r²SCAN+U and HSE06 gives NaBaFe2F9 in P21/c an electronic part of the relative permittivity (ε_el) of 2.36, an ε_ion of 9.29, a refractive index of 1.54, a Δn of 0.015, a R (below E_g) of 0.045 and an electronic polarizability of 13.0 Å³ per formula unit.

r²SCAN gives La8PtAg2 in C2/m an incompressibility of 39 GPa.

GW (G0W0@r²SCAN) predicts that Zr2Pt2GaSb in I-42d has a computed electronic band gap of 1.35 eV.

r²SCAN+rVV10 gives C9H12N2O5 in C2 an energy above hull (E_hull) of 212 meV/atom, a crystal binding energy relative to isolated atoms of 4.75 eV per atom and a theoretical density of 1.59 g/cm^3.